{"compound": "Na3AgO2", "space_group": "Ibam", "system": "interstitial O", "method": "HSE06", "remark": "further charges may be stable", "transition level above valence band (0/-1) [eV]": 1.34, "transition level below conduction band (0/-1) [eV]": 0.93}
{"compound": "rhombohedral RbNa2BiI6 (rubidium sodium bismuth iodide)", "space_group": "R3, No. 146", "method": "r2SCAN+rVV10", "electrons per atom (filled shells, Rb 4p)": 6.0, "band centre from the valence band top (filled shells, Rb 4p) [eV]": -9.74, "electrons per atom (filled shells, Bi 6s)": 2.0, "band centre from the valence band top (filled shells, Bi 6s) [eV]": -9.92, "electrons per atom (filled shells, Bi 6p)": 2.3, "electrons per atom (filled shells, I 5p)": 5.5}